Calculated properties

We ran DFT (r2SCAN) on YP3O9 (C2221) and found that its P–O nearest-neighbor distance is 1.48 Å and its Y–O nearest-neighbor distance is 2.28 Å. We ran DFT (r2SCAN) on W2PdPt3 (Pmm2) and found that its ħω_p is 5.57 eV, its rms band velocity at the Fermi level is 5.67 ×10⁵ m/s, its λ × ρ0 is 9.71 ×10⁻¹⁶ Ω m², its minimum plasma frequency is 3.51 eV, its largest intraband plasma frequency is 7.47 eV and its ρλ product along the best axis is 5.70 ×10⁻¹⁶ Ω m². When CdHgSTe (Pmm2) ((001) in-plane biaxial strain of +1.6%) is calculated with hybrid DFT (HSE06), the computed energy gap is 0.36 eV. When Fe2Ga3 (P-3m1) is calculated with DFT (r2SCAN), the shear modulus is 61 GPa and the E is 153 GPa. When La4SiBiSe2 (P2/m) is calculated with r²SCAN+rVV10, the stiffness coefficient c11 is 104 GPa, the stiffness coefficient c12 is 33.6 GPa, the stiffness coefficient c13 is 45.9 GPa, the stiffness coefficient c22 is 111 GPa, the stiffness coefficient c23 is 48.5 GPa and the stiffness coefficient c33 is 97.8 GPa. When YPd2Al (P63/mmc) (at 9 GPa) is calculated with PET-OMAD-S (machine-learned potential), the cell volume per atom is 17.0 A^3/atom. When Sc2HfAu3 (Cmmm) is calculated with DFT (r2SCAN), the electric field gradient Vzz at Sc is 0.41 ×10²¹ V/m², the quadrupole asymmetry parameter for scandium is 0.87, the magnitude of the Sc quadrupole coupling constant is 2.18 MHz, the highest zero-field quadrupole resonance frequency of the Sc nuclei is 0.429 MHz and the electric field gradient Vzz at Hf is -5.42 ×10²¹ V/m². We ran DFT (r2SCAN) on Y2IrAg (P4/mmm) and found that its interband contribution to ε2 at 3 eV is 8.2 and its interband contribution to ε2 at 5 eV is 11. When BrF (P212121) is calculated with r²SCAN+rVV10 shifted to the HSE06 gap, the static index of refraction (electronic only) is 1.95, the electronic part of the relative permittivity (εel) is 3.78, the n(589 nm) is 2.03, the Δn(λ → ∞) is 0.478, the birefringence (λ = 589 nm) is 0.554 and the Abbe number Vd is 14. We ran DFT (r2SCAN) on HfNiCuAl (P63mc) and found that its electric field gradient Vzz at Hf is -15.7 ×10²¹ V/m², its quadrupole asymmetry parameter for hafnium is 0.00, its magnitude of the Hf quadrupole coupling constant is 1282 MHz, its highest zero-field quadrupole resonance frequency of the Hf nuclei is 275 MHz, its electric field gradient Vzz at Ni is 0.25 ×10²¹ V/m² and its quadrupole asymmetry parameter for nickel is 0.00. We ran DFT (r2SCAN) on Sc3Pt12Al (P4/mmm) and found that its real dielectric function ε1(633 nm) is 16 and its optical dielectric constant (imaginary part, 633 nm) is 27. When InSiTe (R-3m) is calculated with r²SCAN + SOC (remark: The undoped crystal's own electrons and holes change the coefficient by 10 μV/K or more up to 10¹⁸ per cm³ at 600 K and up to 10¹⁹ at 900 K, and the second set's often at heavier doping and lower temperature too. Those values, of which some even have their sign reversed, hang on the gap, and on giving electrons and holes the same relaxation time. r2SCAN usually makes a gap too narrow. HSE06 gives these bands a gap of 0.78 eV), the intrinsic Seebeck coefficient at 300 K is -244 μV/K, the intrinsic Seebeck coefficient at 600 K is -147 μV/K and the intrinsic Seebeck coefficient at 900 K is -115 μV/K. When interstitial Sc in YScO3 (P63cm) is calculated with r²SCAN with HSE06 band edges, the unpaired electron count at charge +3 is 0.00 and the unpaired electron count at charge +2 is 1. When Hf6CrTe2 (P-62m) is calculated with r²SCAN + SOC, the μ_orb of Cr (spins ∥ c) is -0.088 μB and the orbital moment μL of Cr with magnetisation parallel to [120] is -0.097 μB. We ran the study of a defect (r²SCAN+rVV10, against HSE06's band edges, with one trapped carrier's self-interaction removed) on a chlorine interstitial defect in AgMg2GaTe4 (I-42m) and found that its defect formation enthalpy at mid-gap EF under the growth conditions most favourable to the defect is 1.82 eV and its energy to form the interstitial from its elemental reservoir at a mid-gap Fermi level is -0.54 eV. We ran DFT (r2SCAN) on KCuC2 (P42/mmc) and found that its distance to the convex hull is 261 meV atom⁻¹, its cohesive energy is 4.76 eV/atom and its density ρ is 2.34 g/cm^3.